Computed values

formula & space group & method & result \\
\hline
Zn2Ga5Sn & Immm & r²SCAN & interband ε2 (0.5 eV) 215; interband ε2 (0.75 eV) 143; interband ε2 (1 eV) 101; interband ε2 (1.25 eV) 73; interband ε2 (1.5 eV) 56; interband ε2 (2 eV) 28 \\
Pd-Ga-Al compound Pd8Ga2Al & Immm, orthorhombic & r²SCAN & interband ε2 (0.5 eV) 79; interband ε2 (0.75 eV) 51; interband ε2 (1 eV) 32; interband ε2 (1.25 eV) 27; interband ε2 (1.5 eV) 25; interband ε2 (2 eV) 21 \\
Sr2SnBiN (strontium tin bismuth nitride) & P4/mmm, tetragonal & r2SCAN+rVV10 & interband ε2 (0.5 eV) 30; interband ε2 (0.75 eV) 35; interband ε2 (1 eV) 29; interband ε2 (1.25 eV) 22; interband ε2 (1.5 eV) 17; interband ε2 (2 eV) 13 \\
La3Ni3Si (lanthanum nickel silicide) & C2/m, monoclinic & r²SCAN & interband ε2 (3 eV) 12; interband ε2 (5 eV) 6.3 \\
Sr-Mg-Au-Ga compound Sr2MgAu4Ga3 & P-4m2, tetragonal & r²SCAN & interband ε2 (0.5 eV) 105; interband ε2 (0.75 eV) 42; interband ε2 (1 eV) 25; interband ε2 (1.25 eV) 24; interband ε2 (1.5 eV) 20; interband ε2 (2 eV) 14 \\
Cu2AuSi (copper gold silicide) & Pmm2, orthorhombic & r²SCAN & interband ε2 (0.5 eV) 27; interband ε2 (0.75 eV) 27; interband ε2 (1 eV) 29; interband ε2 (1.25 eV) 36; interband ε2 (1.5 eV) 31; interband ε2 (2 eV) 13 \\
Mg6CuSi (magnesium copper silicide) & Amm2, orthorhombic & r²SCAN & interband ε2 (3 eV) 8.6; interband ε2 (5 eV) 2.1 \\
Y-Sc-Ir compound YSc2Ir3 & P4/mmm, tetragonal & r²SCAN & interband ε2 (3 eV) 7.2; interband ε2 (5 eV) 15 \\